According to r2SCAN+rVV10, SrPbHf2O6 (Imm2) has a volumetric mass density of 9.08 g/cm^3.
At the r2SCAN+rVV10 level, Si2ON2 (Cmc21) shows a volumetric mass density of 2.83 g/cm^3 and an energy above the convex hull of competing phases of -17 meV per atom. Experiment gives it a density of 2.84 g/cm³ (sinoite, calculated density).
According to r2SCAN meta-GGA, tetragonal Ba2CoSi2O7 has a volumetric mass density of 4.55 g/cm^3, an energy above the convex hull of competing phases of 6 meV per atom and an atomization energy per atom of 6.06 eV per atom.
According to r2SCAN+rVV10, Tl2C6S (P-3m1) has a volumetric mass density of 5.36 g/cm^3, an energy above the convex hull of competing phases of 34 meV per atom, an atomization energy per atom of 6.11 eV per atom and a density of states at the Fermi energy of 0.02 per eV per atom.
At the r2SCAN+rVV10 level, CsVTe2 (P4_222, No. 93) shows a volumetric mass density of 4.76 g/cm^3, an energy above the convex hull of competing phases of 73 meV per atom, an atomization energy per atom of 3.48 eV per atom and a density of states at the Fermi energy of 0.27 per eV per atom.
At the GGA-PBEsol level, In2Cu (Fm-3m, No. 225) shows a volumetric mass density of 7.929 g/cm^3, a mean nearest-neighbour (NN) spacing of 2.712 Å, an a of 6.262 Å and a mean bond length between the In site and its 4 nearest neighbours of 2.712 Å.
According to r2SCAN meta-GGA, LuTaO4 (P21) has a volumetric mass density of 10.33 g/cm^3, an energy above the convex hull of competing phases of 60 meV per atom and an atomization energy per atom of 7.36 eV per atom. When LuTaO4 (phase not stated) is measured, the density is 9.75 g/cm³.
At the r2SCAN+rVV10 level, RbRu2O5(OH) (Cm) shows a volumetric mass density of 4.28 g/cm^3, an energy above the convex hull of competing phases of 32 meV per atom and an atomization energy per atom of 4.60 eV per atom.
At the r2SCAN meta-GGA level, YbUO4 (P4/mbm) shows a volumetric mass density of 10.52 g/cm^3, an energy above the convex hull of competing phases of -30 meV per atom, an atomization energy per atom of 6.77 eV per atom and a density of states at the Fermi energy of 0.65 per eV per atom.
According to r2SCAN meta-GGA, Cd2SbSe2I3 (R3m, No. 160) has a volumetric mass density of 5.58 g/cm^3, an energy above the convex hull of competing phases of 33 meV per atom and an atomization energy per atom of 2.26 eV per atom.
At the GGA-PBEsol level, HfVFe2 (Fm-3m) shows a volumetric mass density of 10.76 g/cm^3 and a density of states at the Fermi energy of 0.97 per eV per atom.
According to r2SCAN meta-GGA, ilmenite-type magnesium metagermanate (R-3, No. 148) has a volumetric mass density of 4.96 g/cm^3, an energy above the convex hull of competing phases of 9 meV per atom and an atomization energy per atom of 5.16 eV per atom. Experimentally, it has a density of 4.97 g/cm³ (ilmenite).
According to r2SCAN meta-GGA, CrNbO4 (Cmmm) has a volumetric mass density of 5.34 g/cm^3, an energy above the convex hull of competing phases of 30 meV per atom and an atomization energy per atom of 6.23 eV per atom.
According to r2SCAN meta-GGA, Ba2Fe2O5 (P-6m2) has a volumetric mass density of 5.37 g/cm^3 and an atomization energy per atom of 5.37 eV per atom.
At the r2SCAN meta-GGA level, RbCu(SO4)2 (P321, No. 150) shows a volumetric mass density of 3.32 g/cm^3, an energy above the convex hull of competing phases of 57 meV per atom and an atomization energy per atom of 4.15 eV per atom.
According to r2SCAN meta-GGA, AgYSe2 (P2_12_12_1, No. 19) has a volumetric mass density of 5.91 g/cm^3, an energy above the convex hull of competing phases of 10 meV per atom and an atomization energy per atom of 4.44 eV per atom. In experiments on AgYSe2 (P212121), the density is 5.79 g/cm³ (orthorhombic, AgErSe2 type, X-ray density).
At the r2SCAN+U level, Sr2FeHfO6 (R-3) shows a volumetric mass density of 6.67 g/cm^3.
According to r2SCAN+D4, CPNCl2 (P21) has a volumetric mass density of 1.78 g/cm^3.
According to r2SCAN meta-GGA, CrMoO3 (R3c, No. 161) has a volumetric mass density of 6.14 g/cm^3, an energy above the convex hull of competing phases of 133 meV per atom and an atomization energy per atom of 5.56 eV per atom.
According to r2SCAN+rVV10, CuTe2Cl (P2_1/c, No. 14) has a volumetric mass density of 5.40 g/cm^3, an energy above the convex hull of competing phases of -46 meV per atom and an atomization energy per atom of 2.98 eV per atom.
At the GGA-PBE level, Na2(OH)I (C2/m) shows a volumetric mass density of 2.34 g/cm^3 and an atomization energy per atom of 3.06 eV per atom.
At the r2SCAN+rVV10 level, calcium uranate (R-3m, No. 166) shows a volumetric mass density of 7.52 g/cm^3, an energy above the convex hull of competing phases of -144 meV per atom and an atomization energy per atom of 6.79 eV per atom. Measurements on it find a density of 7.45 g/cm³.
According to GGA-PBEsol, Sr2Zn2Br (P63/mmc) has a volumetric mass density of 4.54 g/cm^3 and a density of states at the Fermi energy of 0.48 per eV per atom.
According to r2SCAN meta-GGA, Sr3H5 (P6_3/mcm, No. 193) (no spin) has a volumetric mass density of 3.48 g/cm^3, an atomization energy per atom of 2.68 eV per atom and a density of states at the Fermi energy of 0.193 per eV per atom.